DFT results

crystal  space group  theory  result
In7Ga24IrO48  No. 1  HSE06  unit-cell volume 905.6 Å³; number of formula units Z 1; volume per atom 11.32 Å³
Pb2HfZrO6  P4/mmm  r2SCAN  volume of the unit cell 142.5 Å³; number of atoms in the cell 10
Mg13AlTe7Se7  No. 146  HSEsol  volume of the unit cell (hexagonal axes, 84 atoms) 2433 Å³; volume per atom 28.97 Å³
TiMo  No. 221  revPBE  unit cell volume 32.18 Å³; number of atoms in the cell 2
Cs2SnGeBrCl5  No. 47  PBEsol  volume of the conventional unit cell 316.4 Å³; number of formula units Z 1
PtNiGeSi  No. 99  PBE  volume of the unit cell 56.77 Å³; number of formula units Z 1
FrPdO2  No. 63  r2SCAN  unit cell volume (16 atoms) 404.4 Å³
TiRu3Al2  No. 164  PBEsol  unit cell volume (Z = 1) 80.99 Å³; volume per atom 13.50 Å³
ZnS2  No. 113  HSE06  unit cell volume (6 atoms) 146.1 Å³
CsVCl6  R-3m  PBEsol  volume of the unit cell (hexagonal axes) 691.0 Å³; number of atoms in the cell 24
LaPtNiAl  No. 160  SCAN+rVV10  unit cell volume (hexagonal axes, 12 atoms) 232.1 Å³
RbTaSCl4  No. 5  PET-OMAD-S (machine-learned potential)  unit-cell volume (Z = 2) 380.2 Å³; volume per atom 27.16 Å³
Sn2C3Si3  No. 156  PBE  conventional cell volume (Z = 1) 128.6 Å³
Ba3CrN3  No. 176  PBEsol  unit cell volume (14 atoms) 313.0 Å³
MgCdZn2S4  No. 111  PET-OMAD-S (machine-learned potential)  cell volume V 170.6 Å³; number of formula units Z 1; volume per atom 21.32 Å³
Li2NiRh2O6  No. 12  r²SCAN+U  cell volume V (22 atoms) 219.3 Å³
Ni2V2O7  No. 162  r²SCAN+rVV10  unit-cell volume (Z = 1) 146.8 Å³; volume per atom 13.35 Å³
MgPdPtSn2  No. 156  r2SCAN  volume of the unit cell (5 atoms) 98.95 Å³
Y3N  No. 148  r2SCAN  unit cell volume (hexagonal axes, Z = 6) 586.1 Å³
TaIr2  No. 65  r2SCAN  conventional cell volume (Z = 4) 183.5 Å³
MoW3  Ama2  r2SCAN  unit-cell volume 258.2 Å³; number of formula units Z 4
Hf2Pt2AlSb  No. 122  PBEsol  unit cell volume (24 atoms) 482.7 Å³; volume per atom 20.11 Å³
Cu(NO3)2  No. 61  r²SCAN+U  volume of the conventional unit cell (36 atoms) 417.6 Å³
BiNiO3  No. 161  PBE  cell volume (hexagonal axes, Z = 6) 352.2 Å³
Ba2CuAgAs2  Amm2  PBEsol  volume of the unit cell (24 atoms) 724.2 Å³; volume per atom 30.18 Å³
Sr21B6N20  No. 1  r2SCAN  conventional cell volume 860.6 Å³; number of atoms in the cell 47; volume per atom 18.31 Å³
Hf2ZrCN2  No. 139  PBE  unit cell volume (Z = 2) 145.9 Å³
Li6BaBi2Te  No. 160  HSE06+D3  unit cell volume (hexagonal axes, Z = 3) 641.4 Å³
zinc-blende ZnS  -  AM05  cell volume 155.2 Å³; number of formula units Z 4; volume per atom 19.40 Å³
SrPbH6  No. 148  r2SCAN  unit cell volume (hexagonal axes, 24 atoms) 285.3 Å³
CuAl2-type Ta2Ni  No. 140  HSE06  unit-cell volume 185.3 Å³; number of formula units Z 4
Al2TeSe  No. 156  sX-LDA  cell volume (8 atoms) 215.0 Å³